compound; space group; functional; mean atomic volume [Å3/atom]
Rh4BaAs2; P4_2/mnm; r2SCAN; 17.5